## C₁₁H₉N₃O₂ (space group P2₁)
r2SCAN+rVV10 results
n(C 2p) per atom summed over filled states: 2.6
carbon 2p band centre (filled states only, valence band top at zero): -5.17 eV
n(H 1s) per atom summed over filled states: 0.6
hydrogen 1s band centre (filled states only, valence band top at zero): -6.62 eV
n(O 2p) per atom summed over filled states: 4.6
oxygen 2p band centre (filled states only, valence band top at zero): -3.66 eV

## Ti₃TaW (space group C2/m)
r²SCAN results
n(Ti 3d) per atom summed over filled states: 2.9
Ti 3d-band center vs. E_F (occupied states): -1.39 eV
n(Ta 5d) per atom summed over filled states: 4.1
Ta 5d-band center vs. E_F (occupied states): -1.82 eV
n(W 5d) per atom summed over filled states: 5.2
W 5d-band center vs. E_F (occupied states): -1.91 eV

## NiSiAsP₂ (space group Cm)
r²SCAN results
n(Ni 3d) per atom summed over filled states: 8.8
Ni 3d-band center vs. E_F (occupied states): -3.23 eV
n(Si 3p) per atom summed over filled states: 2.6
Si 3p-band center vs. E_F (occupied states): -5.27 eV
n(As 4s) per atom summed over filled states: 1.7
As 4s-band center vs. E_F (occupied states): -11.54 eV

## Si2SeS3 (space group Cm)
r2SCAN+rVV10 results
n(Si 3p) per atom summed over filled states: 2.2
n(Se 4p) per atom summed over filled states: 4.4
selenium 4p band centre (filled states only, valence band top at zero): -2.16 eV
n(S 3p) per atom summed over filled states: 4.5
sulfur 3p band centre (filled states only, valence band top at zero): -2.74 eV

## SrIrAl₅ (space group P4/mmm)
r²SCAN results
n(Ir 5d) per atom summed over filled states: 8.2
Ir 5d-band center vs. E_F (occupied states): -3.45 eV
n(Al 3p) per atom summed over filled states: 2.2
Al 3p-band center vs. E_F (occupied states): -2.96 eV

## K₂NaVF₆ (space group R3̄m)
r2SCAN+U results
n(K 3p) per atom summed over filled states: 6.0
potassium 3p band centre (filled states only, valence band top at zero): -13.04 eV
n(V 3d) per atom summed over filled states: 2.9
vanadium 3d band centre (filled states only, valence band top at zero): -2.48 eV
n(F 2p) per atom summed over filled states: 5.7
fluorine 2p band centre (filled states only, valence band top at zero): -4.69 eV

## C₁₄H₁₈N₂O₄S (space group P1̄)
r2SCAN+rVV10 results
n(N 2p) per atom summed over filled states: 3.3
nitrogen 2p band centre (filled states only, valence band top at zero): -5.33 eV
n(S 3p) per atom summed over filled states: 1.7
sulfur 3p band centre (filled states only, valence band top at zero): -7.41 eV

## TeS2O8 (space group C2/m)
r2SCAN+rVV10 results
n(Te 5s) per atom summed over filled states: 1.8
tellurium 5s band centre (filled states only, valence band top at zero): -8.85 eV
n(Te 5p) per atom summed over filled states: 1.7
tellurium 5p band centre (filled states only, valence band top at zero): -5.74 eV
n(S 3p) per atom summed over filled states: 1.2
sulfur 3p band centre (filled states only, valence band top at zero): -6.21 eV

## HfZr₂ (space group Cmcm)
r²SCAN results
n(Hf 5d) per atom summed over filled states: 3.0
Hf 5d-band center vs. E_F (occupied states): -1.62 eV
n(Zr 4d) per atom summed over filled states: 3.1
Zr 4d-band center vs. E_F (occupied states): -1.62 eV

## MnCo₄ (space group I4/m)
r²SCAN results
n(Mn 3d) per atom summed over filled states: 5.8
Mn 3d-band center vs. E_F (occupied states): -2.37 eV
n(Co 3d) per atom summed over filled states: 7.8
Co 3d-band center vs. E_F (occupied states): -2.68 eV

## BaSrAuN (space group Cmcm)
r2SCAN+rVV10 results
n(Ba 5p) per atom summed over filled states: 6.0
barium 5p band centre (filled states only, valence band top at zero): -12.78 eV
n(Au 5d) per atom summed over filled states: 9.9
gold 5d band centre (filled states only, valence band top at zero): -3.86 eV
n(N 2p) per atom summed over filled states: 4.7
nitrogen 2p band centre (filled states only, valence band top at zero): -0.66 eV

## KIn₂GaBr₄ (space group P2/m)
r2SCAN+rVV10 results
n(K 3p) per atom summed over filled states: 6.0
potassium 3p band centre (filled states only, valence band top at zero): -13.43 eV
n(In 5s) per atom summed over filled states: 1.9
indium 5s band centre (filled states only, valence band top at zero): -2.92 eV
n(In 5p) per atom summed over filled states: 0.8
n(Ga 4s) per atom summed over filled states: 1.9

## Sc7Mg2 (space group P-31m)
r²SCAN results
n(Sc 3d) per atom summed over filled states: 1.9
Sc 3d-band center vs. E_F (occupied states): -0.96 eV

## VCr2Ge (space group Ama2)
r²SCAN results
n(Ge 4p) per atom summed over filled states: 3.1
Ge 4p-band center vs. E_F (occupied states): -4.18 eV

## La₈CoAg₂ (space group C2/m)
r²SCAN results
n(La 5d) per atom summed over filled states: 2.3
La 5d-band center vs. E_F (occupied states): -1.19 eV
n(La 4f) per atom summed over filled states: 0.1
La 4f-band center vs. E_F (occupied states): -0.89 eV
n(Co 3d) per atom summed over filled states: 7.7
Co 3d-band center vs. E_F (occupied states): -1.99 eV

## La₃Pt₂AuIn₃ (space group P6̄2m)
r²SCAN results
n(Au 5d) per atom summed over filled states: 9.5
Au 5d-band center vs. E_F (occupied states): -5.04 eV
n(In 5s) per atom summed over filled states: 1.2
In 5s-band center vs. E_F (occupied states): -5.51 eV
n(In 5p) per atom summed over filled states: 2.1
In 5p-band center vs. E_F (occupied states): -2.34 eV